Computed values

[r2SCAN+U] V5CoO12 (space group P1) (remark: without LO-TO splitting): top optical phonon = 938 cm-1
[r2SCAN+U] CoCdPbO4 (space group Imma): mean electron mass = 0.28 m_e
[vdW-DF-cx] Ba2RbP5O15 (space group Pc): calculated least direct gap = 5.44 eV
[HSEsol] AgPt2Pd2La (space group Imm2): calculated band gap = 0.00 eV
[r2SCAN+rVV10] ErHCl (space group R-3m): resistivity times mean free path along worst axis = 431 ×10⁻¹⁶ Ω m²
[DFT (r2SCAN)] Zn6Ca5Ba (space group Cmmm): volume = 25.9 Å³/atom
[DFT-PBEsol] AlGa2BP4 (space group R3m), biaxial ε∥ = -1.5%, (11-20) plane (remark: without LO-TO splitting): top optical phonon = 737 cm-1
[hybrid DFT (HSE06)] a-WO (atomic ratio W:O = 25:75), Ta_{W} center, avg. over sites (remark: this method failed its lab check; a learned potential made the glass; the carrier often lies away from the defect): transition level above valence band (-1/-2) = 3.48 eV, transition level below conduction band (-1/-2) = 0.29 eV, transition level above valence band (-2/-3) = 3.70 eV, transition level below conduction band (-2/-3) = 0.06 eV
[DFT (r2SCAN)] TiHfAsP (space group P-3m1): energy of formation = -1.29 eV/atom
[DFT (r2SCAN)] Pb3Ga3Ge2SbO14 (space group P321): highest mode slope = 4.9 cm-1/GPa, highest mode Gruneisen parameter = 0.63, least Gruneisen parameter of modes from 50 cm-1 = -0.7, bulk modulus = 107 GPa
[DFT (r2SCAN)] Mg5S4Te (space group I-4m2): lowest optical phonon at the zone centre (negative if imaginary) = 54.13 cm⁻¹
[r2SCAN+rVV10] FeCd2AgTe4 (space group I-42m): net moment = 0.00 μB/atom
[PET-MAD-S 1.6 (machine-learned potential)] In2Au (space group Fm-3m), biaxial ε∥ = -1.5%, (110) plane: energy relative to the unstrained cell = 2.659 meV/atom, mean in-plane stress, positive in tension = -1.199 GPa
[DFT (r2SCAN)] Fe5Si (space group C2/m), ferromagnetic: lattice constant a = 8.654 Å, lattice constant b = 2.938 Å, lattice constant c = 5.732 Å, density = 7.384 g/cm³, mean distance to the nearest neighbour = 2.440 Å, β of the conventional cell = 108.5 °
[DFT (r2SCAN)] VTiCrSe4 (space group Cm): elastic constant (C11) = 119 GPa, elastic constant (C12) = 33.7 GPa, elastic constant (C13) = 30.1 GPa, elastic constant (C22) = 125 GPa, elastic constant (C23) = 37.0 GPa, elastic constant (C33) = 141 GPa
[DFT (r2SCAN)] AlBa3O4F (space group Pnma): electrons per atom (filled shells, Ba 5p) = 5.9, band centre from the valence band top (filled shells, Ba 5p) = -10.66 eV, electrons per atom (filled shells, Al 3p) = 0.7, band centre from the valence band top (filled shells, Al 3p) = -2.31 eV, electrons per atom (filled shells, O 2p) = 5.4, band centre from the valence band top (filled shells, O 2p) = -1.16 eV
[hybrid DFT (HSE06)] Tl2NaRbBr4 (space group P2/m): calculated least direct gap = 3.71 eV, calculated band gap with spin-orbit coupling = 3.50 eV, calculated least direct gap with spin-orbit coupling = 3.50 eV
[DFT (r2SCAN)] Re4Si7 (space group Cm): mean electron mass = 0.46 m_e
[r2SCAN+rVV10 with HSE06 band edges] CdMg3Te4 (space group P-43m), Nd_{Cd} center (remark: further charges may be stable; 4f levels left out): transition level above valence band (+1/0) = 2.50 eV, transition level below conduction band (+1/0) = 0.26 eV
[DFT (r2SCAN)] Al5Mg7La (space group Imm2): colour CIELAB (L*) = 90, colour CIELAB (a*) = 0.00, colour CIELAB (b*) = 1, colour CIELAB (C*) = 1
[r2SCAN+SOC] BaP2 (space group P21/c) (remark: The undoped crystal's own electrons and holes change the coefficient by 10 μV/K or more up to 10¹⁸ per cm³ at 600 K and up to 10¹⁹ at 900 K, and the second set's often at heavier doping and lower temperature too. Those values hang on the gap, and on giving electrons and holes the same relaxation time. r2SCAN usually makes a gap too narrow. HSE06 gives these bands a gap of 1.12 eV): undoped Seebeck coefficient (600 K) = -248 μV/K, undoped Seebeck coefficient (900 K) = -179 μV/K
[DFT (r2SCAN)] ScMo2 (space group Fd-3m): interband ε2 (3 eV) = 19, interband ε2 (5 eV) = 11
[DFT (r2SCAN)] Ga3Ni12Nb (space group P4/mmm): plasma frequency = 2.23 eV, rms Fermi velocity = 2.09 ×10⁵ m/s, resistivity times mean free path = 25.2 ×10⁻¹⁶ Ω m², lowest plasma frequency = 1.61 eV, highest plasma frequency = 2.49 eV, resistivity times mean free path along best axis = 20.4 ×10⁻¹⁶ Ω m²
[DFT-PBEsol] Al3CuRh2 (space group P4/mmm): calculated band gap = 0.00 eV
[DFT (r2SCAN)] InTi3C2 MAX phase: electrons per atom (filled shells, Ti 3d) = 2.8, band centre from the Fermi level (filled shells, Ti 3d) = -2.59 eV, electrons per atom (filled shells, In 5s) = 1.2, band centre from the Fermi level (filled shells, In 5s) = -5.44 eV, electrons per atom (filled shells, In 5p) = 2.3, band centre from the Fermi level (filled shells, In 5p) = -2.84 eV
[DFT (r2SCAN)] Zn2SrK2O4 (space group C2/m), 300 K: lattice thermal conductivity = 2.8 W/(m K), isotopically pure lattice thermal conductivity = 2.8 W/(m K), lattice thermal conductivity in 100 nm grains = 2.1 W/(m K), lattice thermal diffusivity = 1.3 mm²/s, isochoric heat capacity = 2.15 MJ/(m³ K), heat capacity weighted anharmonic linewidth percent of frequency = 5.2
[r2SCAN+U] Li4VB2O6 (space group Pnnm): net moment = 0.00 μB/atom
[DFT-PBEsol] Zn3STe2 (space group Imm2) (remark: doubtful): hole mass (harmonic mean over directions) = 0.214 m_e
[r2SCAN+SOC] In2CsCl3 (space group Pmc21): r2SCAN gap with the coupling = 1.89 eV
[DFT (r2SCAN)] ZnCa3Ge5O14 (space group P321), 300 K: lattice thermal conductivity within one 100 nm grain (a) = 1.3 W/(m K), lattice thermal conductivity within one 100 nm grain (b) = 1.3 W/(m K), lattice thermal conductivity within one 100 nm grain (c) = 1.7 W/(m K)
[r2SCAN+rVV10] UPb2S4 (space group Pbam): sizes of spin moments (with spin-orbit coupling, U) = 1.79 μB, net spin moment (with spin-orbit coupling) = 1.90 μB per formula unit
[DFT (r2SCAN)] InAg2BSe4 (space group I-4), B–In antisite pair, charge: 0: energy to exchange two nearby atoms = 0.74 eV